First-principles data

We ran SevenNet-0 (machine-learned potential) on CaTiF₆ [#225] and found that its conventional cell volume (32 atoms) is 577.9 Å³ and its volume per atom is 18.06 Å³. We ran DFT-r2SCAN on YNi₄Si [#65] and found that its unit-cell volume is 159.6 Å³ and its number of atoms in the cell is 12. When Sr₄Ni₂V₂O₁₁ [#166] is calculated with r²SCAN+U, the unit cell volume (hexagonal axes, Z = 3) is 755.2 Å³. We ran PET-OMat-S (machine-learned potential) on Sc₄AlInN₆ [#12] and found that its cell volume is 271.1 Å³, its number of formula units Z is 2 and its volume per atom is 11.30 Å³. We ran r²SCAN+rVV10 on Sc₇Ni₂Te₂ [#44] and found that its unit cell volume is 468.8 Å³ and its number of formula units Z is 2. When Ga2SbAs [Pmn21] is calculated with DFT-PBEsol, the unit cell volume is 204.5 Å³ and the number of formula units Z is 2. When Ga₅N₄P [#119] is calculated with DFT-PBEsol, the cell volume V is 256.8 Å³ and the number of formula units Z is 2. We ran rev-vdW-DF2 on PbTeO₃ [#11] and found that its unit cell volume (10 atoms) is 172.3 Å³. We ran r²SCAN+rVV10 on MgZnS₂ [#33] and found that its conventional cell volume is 334.1 Å³ and its number of formula units Z is 4. When MgCd [#123] is calculated with DFT-PBEsol, the cell volume V is 41.26 Å³ and the number of formula units Z is 1. We ran DFT-r2SCAN on FeNi₅Ga₂ [#123] and found that its cell volume (Z = 2) is 180.8 Å³ and its volume per atom is 11.30 Å³. We ran DFT-r2SCAN on K₂MgBr₂I₂ [#139] and found that its volume of the conventional unit cell is 499.1 Å³ and its number of formula units Z is 2.